Simulation summary

* ordered PbTi₀.₅Zr₀.₅O₃ in #123: GGA-PBE volume of the conventional unit cell 135.9 Å³, number of atoms in the cell 10
* CsTlI₂Br₂ in #52: HSE volume of the conventional unit cell 1250 Å³, number of formula units Z 4, volume per atom 52.09 Å³
* CsRbGeCl₄ in #107: r²SCAN volume of the conventional unit cell 461.3 Å³, number of atoms in the cell 14
* Pd2CuAgSn8 in I4/mmm: GGA-PBEsol volume of the conventional unit cell 546.5 Å³, number of formula units Z 2
* La2SnO2Se3 in Pnma: r²SCAN volume of the conventional unit cell (Z = 4) 719.0 Å³
* Ag₂CuNbTe₄ in #111: PET-OMAD-S (machine-learned potential) volume of the conventional unit cell 233.4 Å³, number of atoms in the cell 8, volume per atom 29.18 Å³
* Cd₄Hg₂STe₅ in #156: GGA-PBE volume of the conventional unit cell (Z = 1) 417.0 Å³
* WMoS4 in R3m: GFN1-xTB (tight binding) (remark: doubtful: it relaxed to a cell whose proportions differ from the given one's by over 8%) volume of the conventional unit cell (hexagonal axes) 308.7 Å³, number of formula units Z 3
* LaNbO₄ in #88: MACE-MPA-0 (machine-learned potential) volume of the conventional unit cell 348.6 Å³, number of formula units Z 4
* YNiLi in #51: GGA-PBEsol volume of the conventional unit cell 122.0 Å³, number of atoms in the cell 6, volume per atom 20.34 Å³
* NaYb2F5 in Pbam: r²SCAN volume of the conventional unit cell 205.8 Å³, number of atoms in the cell 16
* Ta₄WV in #123: HSEsol volume of the conventional unit cell 99.28 Å³, number of formula units Z 1, volume per atom 16.55 Å³
* Co₁₆Si₁₅As in #146: r²SCAN volume of the conventional unit cell (hexagonal axes) 1020 Å³, number of formula units Z 3, volume per atom 10.63 Å³
* Pb₃BeO₄ in #173: HSE volume of the conventional unit cell (Z = 2) 292.5 Å³, volume per atom 18.28 Å³
* ScGa4AlSb6 in P3m1: r²SCAN+rVV10+SOC volume of the conventional unit cell (Z = 1) 355.7 Å³
* Mg₂ZnO₃ in #129: rigid-ion Morse (force field) volume of the conventional unit cell 112.4 Å³, number of atoms in the cell 12